Simulation summary

formula, space group, functional, result
Sr7SnN6, "Pbcn, no. 60", r2SCAN, volume of the conventional unit cell (Z = 4) 1101 Å³
AsPTe3, "P2/m, no. 10", PET-MAD-S 1.6+D3(BJ) (machine-learned potential), volume of the conventional unit cell 268.5 Å³; number of atoms in the cell 10; volume per atom 26.85 Å³